1. chalcopyrite ZnGeSb2 (I-42d), +1.5% biaxial strain in the (001) plane: HSE06 calculated band gap 0.31 eV
2. Sr₂ZnSb₂ (Cmc2₁): r2SCAN+rVV10 (remark: without LO-TO splitting) highest zone-center phonon frequency 166 cm-1
3. FeI2 (C2/m): r2SCAN+U+rVV10 electron mass within layers 1.6 m_e, electron density of states mass 4.3 m_e, effective density of conduction states at 300 K 2.3e+20 per cm³, distance to the next conduction band of its spin 0.27 eV, hole mass 1.1 m_e, hole mass within layers 0.81 m_e
4. Sc₄GeCl₆ (Pbam): r2SCAN+rVV10 resistivity times mean free path along worst axis 553 ×10⁻¹⁶ Ω m²
5. KAl₃Si₃O₁₀(OH)₂ (Cc): HSE06 calculated least direct gap 6.74 eV
6. Cd₂Hg₂SeS₂Te (Pm), ε = +2% along [010], all other strain components zero: GGA-PBEsol lowest optical phonon at the zone centre (negative if imaginary) 18.82 cm⁻¹
7. CdGaON (Pca21), C on N's site, in equilibrium with the phases into which the crystal would decompose: r2SCAN with HSE06 band edges (remark: further charges may be stable) formation energy with Fermi level in mid gap 3.75 eV
8. Ti₆C₃N₂ (C2/m): PET-OMAD-S (machine-learned potential) shear modulus (Hill average) 149.0 GPa, Young's modulus (Hill average) 361.6 GPa, Poisson's ratio (Hill average) 0.213, longitudinal speed of sound in a polycrystal 9.010 km/s, transverse speed of sound in a polycrystal 5.440 km/s, elastic Debye temperature 816.9 K